Calculated properties

Ca3Mg2Ag4 in No. 12 by DFT-r2SCAN => partial DOS of Ca 3d states at E_F per eV and Ca atom 0.53, partial DOS of Ag 4d states at E_F per eV and Ag atom 0.028
Au2ZnAl in No. 99 by DFT-r2SCAN => real part of the dielectric function at 633 nm -10, ε_2 at 633 nm 22